Simulation summary

Within HSE06 + SOC, holes in SrCa3Si2 (space group Pmc21) is found to have a maximum PF/τ at 300 K of 6.6 ×10¹⁰ W/(m K² s), a maximum PF/τ at 600 K of 15 ×10¹⁰ W/(m K² s) and a maximum PF/τ at 900 K of 22 ×10¹⁰ W/(m K² s).

Within DFT (r2SCAN), AlV3C (space group No. 63) is found to have a n(V 3d) per atom summed over filled states of 3.9, an occupied V 3d band center relative to the Fermi level of -2.15 eV, a n(Al 3p) per atom summed over filled states of 2.5, an occupied Al 3p band center relative to the Fermi level of -2.97 eV, a n(C 2p) per atom summed over filled states of 3.3 and an occupied C 2p band center relative to the Fermi level of -4.50 eV.

BiSr3As (space group No. 14) was studied in r²SCAN+rVV10, where its E_form equals -1.20 eV/atom.

Within r²SCAN + SOC, holes in AgZnRhF6 (space group P-31c) (remark: The holes are so heavy that they may hop rather than move in bands, which the calculation assumes) is found to have a thermopower at 900 K for a doping level of 1e+18 cm⁻³ of 851 μV K⁻¹, a thermopower at 900 K for a doping level of 1e+19 cm⁻³ of 653 μV K⁻¹, a thermopower at 900 K for a doping level of 1e+20 cm⁻³ of 454 μV K⁻¹ and a thermopower at 900 K for a doping level of 1e+21 cm⁻³ of 257 μV K⁻¹.

IrCr2O6 (space group No. 136) (double counting: following, bands: pbesol, kelvin: 600) was studied in PBEsol+DMFT at 600 K, where its minimum of the magnetic-ion character at the VBM and at the CBM (DMFT, 0 if gapless or if the gap is set by a wide band) equals 0.00 %.

Within LDA+U, FeLa2LiO6 (space group No. 148) (+0.75% [0001] uniaxial strain) (remark: not the ground state) is found to have a largest on-site spin moment of 2.523 μ_B, an elastic strain energy of 0.435 meV/atom and an applied uniaxial stress (σ > 0 for tension) of 1.739 GPa.

Y4AsTe2S (space group No. 10) was studied in r²SCAN+rVV10, where its ε′(633 nm) equals 0.93 and its ε2 at 633 nm equals 7.5.

Within r²SCAN+U, BaCeCl5 (space group C2/c) (remark: not an altermagnet) is found to have a current spin polarization along the optimal direction of 0.00 %, a max. AM spin splitting of 0.00 eV and an average AM spin splitting of 0.000 eV.

LaTi3VN5 (space group Pmmn) was studied in DFT (r2SCAN), where its net magnetic moment μ equals 0.00 μB/atom.

Within PBEsol+DMFT, Pt6Rh2CoSc3 (space group No. 12) is found to have a highest long-lived on-site d-electron moment in the paramagnetic (PM) phase of 1.711 μ_B and a largest instantaneous d-shell moment m_inst of 1.912 μ_B.

Ir2S3 (space group No. 60) was studied in r²SCAN shifted to the HSE06 gap, where its refractive index in the long-wavelength limit equals 3.77, its ε_inf equals 14.2, its RI at 589 nm equals 4.70, its long-wavelength birefringence equals 0.177, its birefringence value (Δn) at λ = 589 nm equals 0.621 and its direct absorption edge (α = 1 μm⁻¹) equals 2.07 eV.

Within DFT (LDA), Cu3Cr (space group No. 59) (+2% biaxial strain parallel to (001)) is found to have a near-Fermi-level density of states (DOS, window half-width ≈ 0.2 eV) of 0.632 states/eV per atom and a largest on-site spin moment of 3.008 μ_B.

Holes in Sn3S4 (space group C2/m) was studied in r²SCAN + SOC (remark: The undoped crystal's own electrons and holes change the coefficient by 10 μV/K or more up to 10¹⁸ per cm³ at 600 K and up to 10¹⁹ at 900 K, and the second set's often at heavier doping and lower temperature too. Those values, of which some even have their sign reversed, hang on the gap, and on giving electrons and holes the same relaxation time. r2SCAN usually makes a gap too narrow. HSE06 gives these bands a gap of 0.73 eV), where its thermopower at 600 K for a doping level of 1e+18 cm⁻³ equals 391 μV K⁻¹, its thermopower at 600 K for a doping level of 1e+19 cm⁻³ equals 334 μV K⁻¹, its thermopower at 600 K for a doping level of 1e+20 cm⁻³ equals 175 μV K⁻¹ and its thermopower at 600 K for a doping level of 1e+21 cm⁻³ equals 90 μV K⁻¹.

the La2SiO5(010)/Zn2V2O7(021) interface was studied in r²SCAN+rVV10 with HSE06 band edges, where its VBO (La2SiO5 relative to Zn2V2O7) equals 0.60 eV and its CBO (La2SiO5 relative to Zn2V2O7) equals 3.39 eV.

Within r²SCAN+rVV10, the Pd3S(110)/Ba3P4(100) interface is found to have a shortest distance across the interface of 2.22 Å.

Within DFT (r2SCAN), In2AuCa6 (space group No. 136) is found to have a CIELAB lightness L* of 85, an a* of 1, a b* coordinate in CIELAB colour space of 3 and a chroma in the CIE L*a*b* colour space of 3.